First-principles data

## ZrTi4Ni2 (space group Cmmm)
r2SCAN results
Zr 4d orbital occupancy per atom: 3.1
band center ε_4d − EF of occupied Zr states: -1.60 eV
Ti 3d orbital occupancy per atom: 3.0
band center ε_3d − EF of occupied Ti states: -1.39 eV
Ni 3d orbital occupancy per atom: 8.8
band center ε_3d − EF of occupied Ni states: -2.59 eV

## PaY3K3S8 (space group R-3m, rhombohedral)
r2SCAN+rVV10 results
S 3p orbital occupancy per atom: 4.8
normalized first moment of the occupied S 3p projected density of states about the VBM: -3.56 eV

## IrFe4W (space group F-43m, cubic)
r2SCAN results
W 5d orbital occupancy per atom: 5.0
band center ε_5d − EF of occupied W states: -3.08 eV
Fe 3d orbital occupancy per atom: 6.8
band center ε_3d − EF of occupied Fe states: -2.70 eV
Ir 5d orbital occupancy per atom: 8.0
band center ε_5d − EF of occupied Ir states: -3.30 eV

## Hg2CuSrF8 (space group P-1, triclinic)
r2SCAN+U results
Cu 3d orbital occupancy per atom: 9.1
normalized first moment of the occupied Cu 3d projected density of states about the VBM: -2.52 eV
Hg 5d orbital occupancy per atom: 9.9
normalized first moment of the occupied Hg 5d projected density of states about the VBM: -3.53 eV
F 2p orbital occupancy per atom: 5.7
normalized first moment of the occupied F 2p projected density of states about the VBM: -2.21 eV

## PdBa2 (space group I4_1/amd, tetragonal)
r2SCAN results
Ba 5p orbital occupancy per atom: 6.0
band center ε_5p − EF of occupied Ba states: -14.30 eV
Pd 4d orbital occupancy per atom: 9.7
band center ε_4d − EF of occupied Pd states: -2.85 eV

## Co4Ho5Si14 (space group P2_1/c, monoclinic)
r2SCAN results
Ho 5d orbital occupancy per atom: 2.4
band center ε_5d − EF of occupied Ho states: -3.08 eV
Co 3d orbital occupancy per atom: 8.0
band center ε_3d − EF of occupied Co states: -2.19 eV
Si 3p orbital occupancy per atom: 2.8
band center ε_3p − EF of occupied Si states: -3.78 eV

## Ni2LaSi2 (space group I4/mmm, tetragonal)
r2SCAN results
La 5d orbital occupancy per atom: 2.4
band center ε_5d − EF of occupied La states: -2.81 eV
La 4f orbital occupancy per atom: 0.2
band center ε_4f − EF of occupied La states: -2.16 eV
Ni 3d orbital occupancy per atom: 8.9
band center ε_3d − EF of occupied Ni states: -2.14 eV

## Cs2Pd(SeO3)2 (space group C2/m)
r2SCAN results
Cs 5p orbital occupancy per atom: 6.0
normalized first moment of the occupied Cs 5p projected density of states about the VBM: -7.46 eV
Pd 4d orbital occupancy per atom: 8.6
normalized first moment of the occupied Pd 4d projected density of states about the VBM: -1.30 eV
Se 4p orbital occupancy per atom: 2.2
normalized first moment of the occupied Se 4p projected density of states about the VBM: -5.29 eV

## CeSb (space group P4/mmm, tetragonal)
r2SCAN+rVV10 results
Ce 5d orbital occupancy per atom: 2.1
Ce 4f orbital occupancy per atom: 1.2
band center ε_4f − EF of occupied Ce states: -0.53 eV
Sb 5s orbital occupancy per atom: 1.5
band center ε_5s − EF of occupied Sb states: -9.41 eV
Sb 5p orbital occupancy per atom: 3.5

## ZnPdRhHf (space group F-43m, cubic)
r2SCAN results
Zn 3d orbital occupancy per atom: 10
band center ε_3d − EF of occupied Zn states: -7.41 eV

## NpTl8Se6 (space group R-3, rhombohedral)
r2SCAN+rVV10 results
Tl 6s orbital occupancy per atom: 1.8
normalized first moment of the occupied Tl 6s projected density of states about the VBM: -4.61 eV
Tl 6p orbital occupancy per atom: 1.1
Np 6d orbital occupancy per atom: 2.3
Np 5f orbital occupancy per atom: 4.0
normalized first moment of the occupied Np 5f projected density of states about the VBM: -0.88 eV

## Al8Cu4Lu (space group I4/mmm, tetragonal)
r2SCAN results
Al 3p orbital occupancy per atom: 2.4
band center ε_3p − EF of occupied Al states: -4.53 eV

## Mn3Ir4Al (space group Pmmm)
r2SCAN results
Mn 3d orbital occupancy per atom: 5.5
band center ε_3d − EF of occupied Mn states: -2.95 eV
Ir 5d orbital occupancy per atom: 8.1
band center ε_5d − EF of occupied Ir states: -3.27 eV
Al 3p orbital occupancy per atom: 2.3
band center ε_3p − EF of occupied Al states: -4.68 eV

## Bi5SnCa2 (space group Cmmm, orthorhombic)
r2SCAN+rVV10 results
Sn 5s orbital occupancy per atom: 1.8
band center ε_5s − EF of occupied Sn states: -6.74 eV
Sn 5p orbital occupancy per atom: 2.7
band center ε_5p − EF of occupied Sn states: -2.60 eV
Bi 6s orbital occupancy per atom: 1.9
band center ε_6s − EF of occupied Bi states: -10.91 eV

## Pt2RhTa3 (space group P4/mmm, tetragonal)
r2SCAN results
Ta 5d orbital occupancy per atom: 4.0
band center ε_5d − EF of occupied Ta states: -2.69 eV
Rh 4d orbital occupancy per atom: 8.2
band center ε_4d − EF of occupied Rh states: -3.18 eV
Pt 5d orbital occupancy per atom: 8.8
band center ε_5d − EF of occupied Pt states: -4.37 eV

## TaHfLaO6 (space group P-31c, trigonal)
r2SCAN results
La 5d orbital occupancy per atom: 1.0
normalized first moment of the occupied La 5d projected density of states about the VBM: -2.49 eV
La 4f orbital occupancy per atom: 0.2
normalized first moment of the occupied La 4f projected density of states about the VBM: -1.41 eV
Hf 5d orbital occupancy per atom: 1.7
normalized first moment of the occupied Hf 5d projected density of states about the VBM: -2.84 eV